Crystal  Space group  Theory  Result
C12H14Br2N2PdS  P-1, No. 2  r²SCAN+rVV10 shifted to the HSE06 gap  refractive index at 589 nm nearly normal to the bc plane 1.78; refractive index for 589 nm light polarised at an angle of 35° to the b-axis 1.97; n at 589 nm along the indicatrix axis 51° from the crystallographic c axis 2.02
C6H14N8O10S  C2/c  r²SCAN+rVV10 shifted to the HSE06 gap  refractive index at 589 nm nearly normal to the bc plane 1.57; n_b(589 nm) 1.71; n at 589 nm along the indicatrix axis 4° from the crystallographic c axis 1.83
bismuth tin selenide Bi2Sn2Se5  P-3m1, No. 164  r²SCAN shifted to the HSE06 gap+SOC  refractive index for 589 nm light polarised normal to the c axis 4.94; refractive index along the c axis at 589 nm 5.47
sodium thallium titanium fluoride NaTlTiF6  P312, No. 149  r²SCAN shifted to the HSE06 gap  refractive index for 589 nm light polarised normal to the c axis 1.59; refractive index along the c axis at 589 nm 1.60
NaCaBiBr6  P-31c  r²SCAN shifted to the HSE06 gap+SOC  refractive index for 589 nm light polarised normal to the c axis 2.16; refractive index along the c axis at 589 nm 2.13
potassium sodium plutonium fluoride K2NaPuF6  P21/c, No. 14  r²SCAN shifted to the HSE06 gap  n at 589 nm along the indicatrix axis 9° from the crystallographic c axis 1.44; n_b(589 nm) 1.45; refractive index at 589 nm nearly normal to the bc plane 1.45
C8H5F  P21/c, No. 14  r²SCAN+rVV10 shifted to the HSE06 gap  index of refraction at 589 nm almost perpendicular to the ab-plane 1.54; n_b(589 nm) 1.99; real part of the refractive index at 589 nm with the electric field 4° off the a axis 2.04
strontium copper ruthenium oxide Sr10CuRu4O20  I4/m, No. 87  r²SCAN shifted to the HSE06 gap  refractive index for 589 nm light polarised normal to the c axis 2.35; refractive index along the c axis at 589 nm 2.43
C16H8O3  P-1, No. 2  r²SCAN+rVV10 shifted to the HSE06 gap  refractive index for 589 nm light polarised at an angle of 25° to the b-axis 1.54; n at 589 nm along the indicatrix axis 8° from the crystallographic c axis 2.00; real part of the refractive index at 589 nm with the electric field 31° off the a axis 2.90
AgSbP2S6  P-1, No. 2  r²SCAN+rVV10 shifted to the HSE06 gap  refractive index for 589 nm light polarised at an angle of 35° to the b-axis 2.76; n at 589 nm along the indicatrix axis 42° from the crystallographic c axis 3.08; real part of the refractive index at 589 nm with the electric field 20° off the a axis 3.15
potassium strontium osmium oxide K3Sr2OsO6  C2/m, No. 12  r²SCAN shifted to the HSE06 gap  n at 589 nm along the indicatrix axis 8° from the crystallographic c axis 1.94; refractive index at 589 nm nearly normal to the bc plane 1.98; n_b(589 nm) 1.99
Na2MgB4N4H20  I41/a  r²SCAN shifted to the HSE06 gap  refractive index for 589 nm light polarised normal to the c axis 1.57; refractive index along the c axis at 589 nm 1.58
PtS6Cl2  P-1, No. 2  r²SCAN+rVV10 shifted to the HSE06 gap  real part of the refractive index at 589 nm with the electric field 5° off the a axis 2.15; n at 589 nm along the indicatrix axis 31° from the crystallographic c axis 2.59; refractive index for 589 nm light polarised at an angle of 54° to the b-axis 2.82
sodium lanthanum cerium sulfide Na3La2CeS6  C2/m, No. 12  r²SCAN+rVV10 shifted to the HSE06 gap  refractive index at 589 nm normal to the ab plane 2.05; refractive index n_a at 589 nm 2.17; n_b(589 nm) 2.17
calcium iron tantalum oxide Ca2FeTa2O8  C2/c, No. 15  r²SCAN+U shifted to the HSE06 gap  real part of the refractive index at 589 nm with the electric field 17° off the a axis 2.05; n_b(589 nm) 2.09; n at 589 nm along the indicatrix axis 19° from the crystallographic c axis 2.11
Cs2GeSe4  C2/m  r²SCAN+rVV10 shifted to the HSE06 gap  n_b(589 nm) 2.22; n at 589 nm along the indicatrix axis 15° from the crystallographic c axis 2.23; real part of the refractive index at 589 nm with the electric field 17° off the a axis 2.55
C22H4F8O2  P-1, No. 2  r²SCAN+rVV10 shifted to the HSE06 gap  real part of the refractive index at 589 nm with the electric field 51° off the a axis 1.55; refractive index for 589 nm light polarised at an angle of 35° to the b-axis 2.18; n at 589 nm along the indicatrix axis 30° from the crystallographic c axis 2.84
MoOF3  Cm, No. 8  r²SCAN+U+rVV10 shifted to the HSE06 gap  n_b(589 nm) 1.97; real part of the refractive index at 589 nm with the electric field 28° off the a axis 2.28; n at 589 nm along the indicatrix axis 28° from the crystallographic c axis 3.29
silver copper sulfide AgCuS  Cmcm, No. 63  r²SCAN shifted to the HSE06 gap  refractive index n_a at 589 nm 3.67; n_b(589 nm) 2.96; refractive index along the c axis at 589 nm 3.06
barium antimonide BaSb  P-6m2, No. 187  r²SCAN+rVV10 shifted to the HSE06 gap  refractive index for 589 nm light polarised normal to the c axis 3.08; refractive index along the c axis at 589 nm 3.35
rubidium lithium manganese bromide Rb3LiMn2Br8  P-3m1, No. 164  r²SCAN+U+rVV10 shifted to the HSE06 gap  refractive index for 589 nm light polarised normal to the c axis 1.74; refractive index along the c axis at 589 nm 1.77
Sr2NiRhO6  I4/m  r²SCAN+U shifted to the HSE06 gap  refractive index for 589 nm light polarised normal to the c axis 3.25; refractive index along the c axis at 589 nm 3.53
NaNiRuF6  C2/m  r²SCAN+U shifted to the HSE06 gap  refractive index n_a at 589 nm 1.50; refractive index at 589 nm normal to the ab plane 1.53; n_b(589 nm) 1.56
C13H13N3O3  P-1  r²SCAN+rVV10 shifted to the HSE06 gap  n at 589 nm along the indicatrix axis 41° from the crystallographic c axis 1.57; refractive index for 589 nm light polarised at an angle of 43° to the b-axis 2.19; real part of the refractive index at 589 nm with the electric field 30° off the a axis 3.29